DFT results

formula, symmetry, functional, result
Rb₂ZrIBr₅, I4mm, r²SCAN+rVV10, magnitude of CQ(Zr) 10.6 MHz; highest-frequency Zr NQR line 3.19 MHz; Vzz(I) 18.8 ×10²¹ V/m²; asymmetry parameter of the electric field gradient at I 0.00; magnitude of CQ(I) 312 MHz; highest-frequency I NQR line 93.6 MHz
LuCuSeS, P3m1, r2SCAN meta-GGA, magnitude of CQ(S) 5.06 MHz; highest-frequency S NQR line 2.53 MHz